Calculated properties

formula, space group, theory, result
KBiF4, I41/amd, SevenNet-l3i5 (machine-learned potential), volume of the conventional unit cell (24 atoms) 400.7 Å³
tetragonal Cu1 Ti2 Zn1, "P4/mmm, #123", r2SCAN, volume of the conventional unit cell 59.80 Å³; number of formula units Z 1; volume per atom 14.95 Å³
monoclinic Ca5 La3 Sr6, "Pm, #6", PET-OMAD-S (machine-learned potential), volume of the conventional unit cell 605.7 Å³; number of atoms in the cell 14
Nb4Ru4CN3, P-1, PBEsol, volume of the conventional unit cell 283.8 Å³; number of atoms in the cell 24
SrMgZnGa2, I-4m2, mBEEF, volume of the conventional unit cell (10 atoms) 221.6 Å³
monoclinic Cr1 O5 Si1 Sr1, "C2/c, #15", PBE+U, volume of the conventional unit cell (32 atoms) 389.1 Å³
Eu2SnSeTe2, Immm, SevenNet-0 (machine-learned potential), volume of the conventional unit cell 399.3 Å³; number of formula units Z 2
TaZr2MoP4, Pmm2, OFR2, volume of the conventional unit cell (8 atoms) 133.6 Å³
Y7Rh3, P63mc, PBE, volume of the conventional unit cell 521.0 Å³; number of formula units Z 2
PbCdSn2Se4, P2/m, GAM, volume of the conventional unit cell 238.6 Å³; number of atoms in the cell 8
orthorhombic Cs1 Hg2 Li2 Rb1 Te4, "Cmm2, #35", PET-MAD-S 1.6 (machine-learned potential), volume of the conventional unit cell 721.4 Å³; number of formula units Z 2
B1 NaI, -, SCAN, volume of the conventional unit cell (Z = 4) 265.1 Å³; volume per atom 33.13 Å³
trigonal Mo1 Se10 Ta4, "P3̄m1, #164", r2SCAN+rVV10, volume of the conventional unit cell (Z = 1) 328.6 Å³
hexagonal Al3 Au1 Ca3 Ge2, "P6̄2m, #189", r2SCAN, volume of the conventional unit cell (9 atoms) 185.8 Å³
tetragonal Bi1 In2 Se1, "P4/mmm, #123", r2SCAN+SOC, volume of the conventional unit cell 112.7 Å³; number of formula units Z 1
rhombohedral Al1 As7 Ga4 In2, "R3m, #160", PET-OMAD-S (machine-learned potential), "volume of the conventional unit cell (hexagonal axes, Z = 3) 1021 Å³"